Q: What does r2SCAN give for the calcium magnesium zinc nitride CaMgZnN2 (P3m1, trigonal)?
A: The magnetic moment is 0.00 μB per formula unit.

Q: What does r²SCAN+rVV10 give for Ta10Te5Se13 (Cmc21)?
A: The magnetic moment is 2.31 μB per formula unit.

Q: What does r2SCAN give for VRbB2O6 (P21/c, monoclinic)?
A: The magnetic moment is 0.00 μB per formula unit.

Q: What does r²SCAN+rVV10 give for the Ca-Ag compound CaAg (Cmcm, orthorhombic)?
A: The magnetic moment is 0.00 μB per formula unit.

Task: estimate the WC result for the Ru-Co-Ni compound RuCoNi (I4mm, tetragonal) (remark: doubtful; another spin order may be lower).
Answer: magnetic moment 1.01 μB per formula unit

Q: What does r2SCAN give for the lanthanum manganese iron silicide LaMnFeSi2 (I-4m2, tetragonal)?
A: The magnetic moment is 0.00 μB per formula unit.

Task: estimate the r2SCAN result for the cesium neodymium bromide CsNd2Br7 (Cmc21, orthorhombic) (remark: 4f moments left out).
Answer: magnetic moment 0.00 μB per formula unit

Q: What does PBE give for the Hf-Ta-Pt-Sn compound Hf3Ta3Pt7Sn7 (R3, rhombohedral)?
A: The magnetic moment is 0.00 μB per formula unit.

Q: What does PBE+U give for GdAuAgIn4 (Pnma) (remark: another spin order may be lower)?
A: The magnetic moment is 7.25 μB per formula unit.

Q: What does r2SCAN give for sodium tellurate (Pbcn, orthorhombic)?
A: The magnetic moment is 0.00 μB per formula unit.

Q: What does r2SCAN give for the cerium cobalt phosphide Ce2Co5P3 (P-4m2, tetragonal) (remark: the magnetic order is undecided)?
A: The magnetic moment is 1.65 μB per formula unit.

Q: What does r2SCAN give for Sr3PdIrO6 (C2/c)?
A: The magnetic moment is 0.00 μB per formula unit.

Q: What does LDA give for the iron vanadium sulfide FeV2S4 (C2/m, monoclinic)?
A: The magnetic moment is 0.40 μB per formula unit.

Task: estimate the r²SCAN+rVV10 result for the rubidium protactinium uranium arsenide Rb3PaU2As6 (C2/m, monoclinic).
Answer: magnetic moment 0.00 μB per formula unit

Q: What does r2SCAN give for the Sr-Au-In compound SrAu3In3 (Pmmn, orthorhombic)?
A: The magnetic moment is 0.00 μB per formula unit.

Task: estimate the r2SCAN result for the Sc-Mg-Co compound Sc5MgCo4 (R-3m, rhombohedral) (remark: the magnetic order is undecided).
Answer: magnetic moment 1.11 μB per formula unit

Task: estimate the r²SCAN+rVV10 result for Hf2ZrGe3Sb2Te (P4/nmm).
Answer: magnetic moment 0.00 μB per formula unit

Q: What does r2SCAN give for FeCo2Ge2 (Pmma)?
A: The magnetic moment is 3.30 μB per formula unit.

Task: estimate the r2SCAN result for PdGa2O3 (P21/m) (remark: the magnetic order is undecided).
Answer: magnetic moment 0.40 μB per formula unit

Q: What does r2SCAN give for the Li-Tl-Al compound Li2TlAl (F-43m, cubic)?
A: The magnetic moment is 0.00 μB per formula unit.

Q: What does optB86b-vdW give for Te2I (Pmmm)?
A: The magnetic moment is 0.00 μB per formula unit.

Q: What does PBE give for the Li-Ti-Co-Pd compound Li3Ti3Co6Pd (P63/mmc, hexagonal) (remark: another spin order may be lower)?
A: The magnetic moment is 5.3 μB per formula unit.

Task: estimate the HSE06 result for the lithium cobalt oxide LiCo2O3 (C2/c, monoclinic) (remark: another spin order may be lower).
Answer: magnetic moment 3.0 μB per formula unit

Q: What does r²SCAN+U give for Mg5Mo2O8 (I4/mmm)?
A: The magnetic moment is 0.00 μB per formula unit.